Calculated properties

Within DFT-r2SCAN, AlPdSc [Pnma] is found to have a bulk modulus of 116 GPa.
Pd5TlAs [P4/mmm] was studied in DFT-r2SCAN, where its bulk modulus equals 152 GPa.
Within MACE-MPA-0 (machine-learned potential), CuCo$_4$Ti [F-43m] (on the lattice of TiCo4Pt) is found to have a bulk modulus of 165 GPa.
cascandite (CaScSi$_3$O$_9$H) was studied in DFT-r2SCAN, where its bulk modulus equals 87 GPa.
VNa$_3$Te$_4$ [R3m] was studied in BEEF-vdW, where its bulk modulus equals 20 GPa.
Mn$_3$Sb$_4$N$_4$H$_{10}$O$_2$S$_8$ [P-1] was studied in r²SCAN+rVV10, where its bulk modulus equals 31 GPa.
GaAlY$_6$N$_2$ [Fm-3m] was studied in PET-OMat-S (machine-learned potential), where its bulk modulus equals 86 GPa.
Within MACE-MPA-0+D3(BJ) (machine-learned potential), SrOBr [C2/m] is found to have a bulk modulus of 21 GPa.